{"compound": "GeO2", "space_group": "I-4m2", "method": "PET-MAD-S 1.6 (machine-learned potential)", "unit-cell volume [Å³]": 407.9, "number of formula units Z": 8}
{"compound": "triclinic Sn5Si3", "space_group": "P1, no. 1", "method": "LDA", "unit-cell volume [Å³]": 199.2, "number of formula units Z": 1, "volume per atom [Å³]": 24.90}
{"compound": "tetragonal Ra2FeWO6", "space_group": "I4/mmm, no. 139", "method": "r²SCAN+U", "unit-cell volume (20 atoms) [Å³]": 285.2, "volume per atom [Å³]": 14.26}
{"compound": "hexagonal Au2Al", "space_group": "P-62m, no. 189", "method": "optB88-vdW", "unit-cell volume (9 atoms) [Å³]": 153.6}
{"compound": "tetragonal MnOF2", "space_group": "P4/mmm, no. 123", "method": "r²SCAN", "unit-cell volume (Z = 1) [Å³]": 51.91, "volume per atom [Å³]": 12.98}
{"compound": "HfNb2Ge2", "space_group": "P4/mbm", "method": "r²SCAN", "unit-cell volume (Z = 2) [Å³]": 172.5, "volume per atom [Å³]": 17.25}
{"compound": "trigonal Co7Pd2", "space_group": "P-31m, no. 162", "method": "PBEsol", "unit-cell volume (9 atoms) [Å³]": 103.5}
{"compound": "LiAgMnF4", "space_group": "P4122", "method": "PBE+U", "unit-cell volume (28 atoms) [Å³]": 383.6, "volume per atom [Å³]": 13.70}
{"compound": "RaPd2P2", "space_group": "P4/mmm", "method": "r²SCAN", "unit-cell volume [Å³]": 109.5, "number of atoms in the cell": 5}
{"compound": "BaCaAg2P2", "space_group": "P-3m1", "method": "HISS", "unit-cell volume (6 atoms) [Å³]": 140.0, "volume per atom [Å³]": 23.34}
{"compound": "tetragonal MnFe4Ni15", "space_group": "P4/mmm, no. 123", "method": "r²SCAN", "unit-cell volume (Z = 1) [Å³]": 218.2, "volume per atom [Å³]": 10.91}
{"compound": "GeBi2Te4", "space_group": "R-3m", "method": "GFN1-xTB (tight binding)", "unit-cell volume (hexagonal axes, Z = 3) [Å³]": 591.8}
{"compound": "CrB-type SrSi", "method": "PBE", "unit-cell volume (Z = 4) [Å³]": 222.2, "volume per atom [Å³]": 27.78}
{"compound": "PtPdSe4", "space_group": "C2/m", "method": "LDA", "unit-cell volume [Å³]": 234.0, "number of formula units Z": 2}
{"compound": "Nb3MnSe6", "space_group": "P6322", "method": "PBEsol", "unit-cell volume [Å³]": 391.6, "number of formula units Z": 2, "volume per atom [Å³]": 19.58}
{"compound": "hexagonal Ba2RhPdI", "space_group": "P-6m2, no. 187", "method": "r²SCAN+rVV10", "unit-cell volume (Z = 1) [Å³]": 161.4}
{"compound": "hexagonal Zr2CuAl3", "space_group": "P6/mmm, no. 191", "method": "r²SCAN", "unit-cell volume [Å³]": 208.9, "number of atoms in the cell": 12, "volume per atom [Å³]": 17.41}
{"compound": "tetragonal Ba2SrInO", "space_group": "P4/mmm, no. 123", "method": "HSEsol", "unit-cell volume (5 atoms) [Å³]": 153.0}
{"compound": "CsTi2ICl4", "space_group": "C2/m", "method": "r²SCAN+U+rVV10", "unit-cell volume [Å³]": 483.0, "number of formula units Z": 2, "volume per atom [Å³]": 30.19}
{"compound": "cubic Na6HgCd", "space_group": "Fm-3m, no. 225", "method": "r²SCAN", "unit-cell volume [Å³]": 926.7, "number of atoms in the cell": 32, "volume per atom [Å³]": 28.96}
{"compound": "Li7Al", "space_group": "P-1", "method": "PBEsol", "unit-cell volume (Z = 1) [Å³]": 144.1, "volume per atom [Å³]": 18.01}
{"compound": "delta2-MoN", "method": "PBE+rVV10L", "unit-cell volume (Z = 2) [Å³]": 40.35}
{"compound": "orthorhombic IrB", "space_group": "Cmcm, no. 63", "method": "PBEsol", "unit-cell volume [Å³]": 88.84, "number of formula units Z": 4}
{"compound": "monoclinic Nb7O17", "space_group": "C2/c, no. 15", "method": "r²SCAN", "unit-cell volume [Å³]": 1158, "number of atoms in the cell": 96}